Formula, Symmetry, Theory, Result, experiment
ZnAl2S4, I-4, DFT (r2SCAN), shear modulus 31.6 GPa; Young's modulus 78.7 GPa; Poisson ratio 0.25; density 2.81 g/cm³; hydrostatic bulk modulus 51.6 GPa; universal anisotropy index 0.98, "ZnAl2S4 (wurtzite, P63mc): density 2.65 g/cm³"
La3MoC3, #63, DFT (r2SCAN), shear modulus 42.7 GPa; Young's modulus 111 GPa; Poisson ratio 0.30; density 6.48 g/cm³; hydrostatic bulk modulus 90.9 GPa; universal anisotropy index 0.25, -
SrMg5Si2, #71, r2SCAN+rVV10, shear modulus 39 GPa; Young's modulus 91 GPa, -
Sr2NiIrGa4, #38, DFT (r2SCAN), shear modulus 33.9 GPa; Young's modulus 86.8 GPa; Poisson ratio 0.28; density 7.05 g/cm³; hydrostatic bulk modulus 63.3 GPa; universal anisotropy index 0.85, -
CrNb2O6, #15, r2SCAN+U, shear modulus 32.3 GPa; Young's modulus 88.5 GPa; Poisson ratio 0.37; density 4.70 g/cm³; hydrostatic bulk modulus 108 GPa; universal anisotropy index 13, -
LiFe2CrV2O8, P43212, r2SCAN+U, shear modulus 73 GPa; Young's modulus 193 GPa, -
LaGaSnGe, #47, DFT (r2SCAN), shear modulus 38.0 GPa; Young's modulus 95.4 GPa; Poisson ratio 0.25; density 6.98 g/cm³; hydrostatic bulk modulus 64.7 GPa; universal anisotropy index 0.16, -
KEuW2O8, #15, DFT (r2SCAN), shear modulus 42.4 GPa; Young's modulus 110 GPa; Poisson ratio 0.30; density 7.01 g/cm³; hydrostatic bulk modulus 90.5 GPa; universal anisotropy index 0.59, -
Mg2PdAu, #225, DFT (r2SCAN), shear modulus 33.8 GPa; Young's modulus 91.1 GPa; Poisson ratio 0.35; density 8.84 g/cm³; hydrostatic bulk modulus 99.8 GPa; universal anisotropy index 3.1, -
Ag2Al2Se3S, #5, DFT (r2SCAN), shear modulus 18 GPa; Young's modulus 49 GPa, -
CoRhF6, #5, r2SCAN+U, shear modulus 36.7 GPa; Young's modulus 93.7 GPa; Poisson ratio 0.28; density 4.87 g/cm³; hydrostatic bulk modulus 68.7 GPa; universal anisotropy index 0.66, -
MnFe2Al3, #47, DFT (r2SCAN), shear modulus 73 GPa, -
Nb3Rh2Au, P4/mmm, DFT (r2SCAN), shear modulus 75.9 GPa; Young's modulus 204 GPa; Poisson ratio 0.34; density 11.6 g/cm³; hydrostatic bulk modulus 218 GPa; universal anisotropy index 1.9, -
Y4P3, #166, r2SCAN+rVV10, shear modulus 42.9 GPa; Young's modulus 107 GPa; Poisson ratio 0.25; density 4.26 g/cm³; hydrostatic bulk modulus 69.3 GPa; universal anisotropy index 0.07, -
Cu, Fm-3m, r2SCAN+D4, shear modulus 60 GPa; Young's modulus 162 GPa, "shear modulus 48.3 GPa (293 K, 99.9% purity), Young's modulus 130 GPa (fcc)"
YSc2N3, #164, DFT (r2SCAN), shear modulus 147 GPa; Young's modulus 353 GPa; Poisson ratio 0.20; density 4.91 g/cm³; hydrostatic bulk modulus 195 GPa; universal anisotropy index 0.03, -
Mn3As2, Cmc21, DFT (r2SCAN), shear modulus 32.7 GPa; Young's modulus 83.0 GPa; Poisson ratio 0.27; density 6.09 g/cm³; hydrostatic bulk modulus 59.6 GPa; universal anisotropy index 0.12, -
C8H6N2O2, #2, r2SCAN+rVV10, shear modulus 6.4 GPa; Young's modulus 17.0 GPa; Poisson ratio 0.32; density 1.56 g/cm³; hydrostatic bulk modulus 13.5 GPa; universal anisotropy index 7.7, -
Hf2Zr6Pd3Ag, #123, DFT (r2SCAN), shear modulus 50.2 GPa; Young's modulus 133 GPa; Poisson ratio 0.32; density 9.14 g/cm³; hydrostatic bulk modulus 125 GPa; universal anisotropy index 0.85, -
beta-Ti(H2PO4)(PO4), -, r2SCAN+rVV10, shear modulus 31.7 GPa; Young's modulus 76.7 GPa; Poisson ratio 0.21; density 2.67 g/cm³; hydrostatic bulk modulus 39.9 GPa; universal anisotropy index 2.1, Ti(H2PO4)(PO4) (α): density 2.44 g/cm³
CsAlMo2O8, P-3m1, DFT (r2SCAN), shear modulus 26.3 GPa; Young's modulus 63.6 GPa; Poisson ratio 0.21; density 3.66 g/cm³; hydrostatic bulk modulus 24.2 GPa; universal anisotropy index 2.4, -
Zr3GaC2, #194, DFT-PBEsol, shear modulus 110 GPa; Young's modulus 268 GPa, -
Au8In2Al, #71, DFT (r2SCAN), shear modulus 16.8 GPa; Young's modulus 47.0 GPa; Poisson ratio 0.40; density 14.9 g/cm³; hydrostatic bulk modulus 56.6 GPa; universal anisotropy index 5.8, -
Ru5Pt, #189, DFT (r2SCAN), shear modulus 175 GPa; Young's modulus 446 GPa; Poisson ratio 0.27; density 14.1 g/cm³; hydrostatic bulk modulus 330 GPa; universal anisotropy index 0.22, -